## KPb2TiBr8 (space group P-1)
r²SCAN+U+rVV10 results
electron m* at 15° relative to the a axis: 2.8 m_0
m_e* (10° from [011]): 4.4 m_0
m_e* (15° from [11−1]): 14 m_0

## AgPt5 (space group Cmmm)
r2SCAN meta-GGA results
modulus of rigidity: 66.3 GPa
modulus of elasticity: 182 GPa
Poisson's ratio ν: 0.37
mass density: 19.3 g/cc
bulk modulus: 237 GPa
A_U: 0.49

## Co2P3O10 (space group P21/m)
HSE06 hybrid DFT results
calculated minimum direct band gap: 0.80 eV

## C15 LaNi2 (space group Fd-3m), dilute Mn solute
r2SCAN meta-GGA results
remark: it replaces La
dissolution enthalpy under solute-saturated conditions: 0.28 eV
volume change of the host lattice: -11.5 Å³ per solute atom
μ_solute: 4.3 Bohr magnetons